r2SCAN+U predicts that orthorhombic lanthanum ferrite (temp. 600 K) has a lattice thermal conductivity of 2.7 W/(m K), an isotopically pure lattice thermal conductivity of 2.7 W/(m K), a lattice thermal conductivity in 100 nm grains of 2.2 W/(m K), a lattice thermal diffusivity of 0.84 mm²/s, an isochoric heat capacity of 3.21 MJ/(m³ K) and a heat capacity weighted anharmonic linewidth percent of frequency of 6.5.

r²SCAN gives monoclinic Ca3Ta2O8 (space group C2/c) (temp. 300 K) a lattice thermal conductivity of 1.9 W/(m K), an isotopically pure lattice thermal conductivity of 1.9 W/(m K), a lattice thermal conductivity in 100 nm grains of 1.7 W/(m K), a lattice thermal diffusivity of 0.85 mm²/s, an isochoric heat capacity of 2.28 MJ/(m³ K) and a heat capacity weighted anharmonic linewidth percent of frequency of 5.1.

r2SCAN+U gives trigonal Ca2NiMnO6 (space group P312) (temp. 300 K) a lattice thermal conductivity (a) of 6.8 W/(m K), a lattice thermal conductivity (b) of 6.8 W/(m K) and a lattice thermal conductivity (c) of 36 W/(m K).

r²SCAN predicts that cubic ZnIr2Se4 (space group Fd-3m) (temp. 600 K) has a lattice thermal conductivity of 8.0 W/(m K), an isotopically pure lattice thermal conductivity of 8.1 W/(m K), a lattice thermal conductivity in 100 nm grains of 4.2 W/(m K), a lattice thermal diffusivity of 4.1 mm²/s, an isochoric heat capacity of 1.97 MJ/(m³ K) and a heat capacity weighted anharmonic linewidth percent of frequency of 2.2.

r2SCAN+rVV10 predicts that Pt2IrO6 (space group C2/m) (at 600 K) has a lattice thermal conductivity (a) of 42 W/(m K), a lattice thermal conductivity (b) of 60 W/(m K) and a lattice thermal conductivity (c) of 33 W/(m K).

r2SCAN+rVV10 predicts that orthorhombic Cs2CoS2 (space group Ibam) (temp. 300 K) has a lattice thermal conductivity (a) of 0.97 W/(m K), a lattice thermal conductivity (b) of 0.52 W/(m K) and a lattice thermal conductivity (c) of 2.0 W/(m K).

r2SCAN+U gives monoclinic VSiO3 (space group C2/c) (temp. 600 K) a lattice thermal conductivity (a) of 8.4 W/(m K), a lattice thermal conductivity (b) of 7.8 W/(m K) and a lattice thermal conductivity (c) of 11 W/(m K).

r2SCAN+U gives spinel cadmium ferrite (temp. 300 K) a lattice thermal conductivity of 10 W/(m K), an isotopically pure lattice thermal conductivity of 10 W/(m K), a lattice thermal conductivity in 100 nm grains of 5.7 W/(m K), a lattice thermal diffusivity of 3.7 mm²/s, an isochoric heat capacity of 2.78 MJ/(m³ K) and a heat capacity weighted anharmonic linewidth percent of frequency of 2.4.

r²SCAN gives orthorhombic indium monosulfide (space group Pnnm) (temp. 300 K) a lattice thermal conductivity of 6.1 W/(m K), an isotopically pure lattice thermal conductivity of 6.1 W/(m K), a lattice thermal conductivity in 100 nm grains of 3.3 W/(m K), a lattice thermal diffusivity of 4.0 mm²/s, an isochoric heat capacity of 1.55 MJ/(m³ K) and a heat capacity weighted anharmonic linewidth percent of frequency of 1.7.

r2SCAN+rVV10 gives tetragonal SrThP2S8 (space group P4_2/mbc) (temp. 300 K) a lattice thermal conductivity (a) of 1.5 W/(m K), a lattice thermal conductivity (b) of 1.5 W/(m K) and a lattice thermal conductivity (c) of 2.5 W/(m K).

r2SCAN+rVV10 predicts that orthorhombic ErSCl (space group Pmmn) (temp. 300 K) has a lattice thermal conductivity (a) of 8.6 W/(m K), a lattice thermal conductivity (b) of 7.2 W/(m K) and a lattice thermal conductivity (c) of 0.91 W/(m K).

r²SCAN predicts that orthorhombic indium tantalate (space group Pnc2) (temp. 600 K) has a lattice thermal conductivity of 5.2 W/(m K), an isotopically pure lattice thermal conductivity of 5.2 W/(m K), a lattice thermal conductivity in 100 nm grains of 3.8 W/(m K), a lattice thermal diffusivity of 1.6 mm²/s, an isochoric heat capacity of 3.16 MJ/(m³ K) and a heat capacity weighted anharmonic linewidth percent of frequency of 3.5.

r2SCAN+U gives monoclinic Ca5CoO6 (space group C2/m) (temp. 300 K) a lattice thermal conductivity of 3.9 W/(m K), an isotopically pure lattice thermal conductivity of 3.9 W/(m K), a lattice thermal conductivity in 100 nm grains of 2.8 W/(m K), a lattice thermal diffusivity of 1.5 mm²/s, an isochoric heat capacity of 2.67 MJ/(m³ K) and a heat capacity weighted anharmonic linewidth percent of frequency of 4.4.

r2SCAN+U gives trigonal SrMnSeO6 (space group P312) (temp. 300 K) a lattice thermal conductivity (a) of 14 W/(m K), a lattice thermal conductivity (b) of 14 W/(m K) and a lattice thermal conductivity (c) of 6.5 W/(m K).

r²SCAN gives Li5AlO4 (space group Pmmn) (at 600 K) a lattice thermal conductivity of 4.5 W/(m K), an isotopically pure lattice thermal conductivity of 4.5 W/(m K), a lattice thermal conductivity in 100 nm grains of 3.9 W/(m K), a lattice thermal diffusivity of 1.1 mm²/s, an isochoric heat capacity of 4.05 MJ/(m³ K) and a heat capacity weighted anharmonic linewidth percent of frequency of 5.7.

r²SCAN gives orthorhombic SrCa2WN4 (space group Pmn2_1) (temp. 300 K) a lattice thermal conductivity (a) of 7.8 W/(m K), a lattice thermal conductivity (b) of 4.8 W/(m K) and a lattice thermal conductivity (c) of 7.9 W/(m K).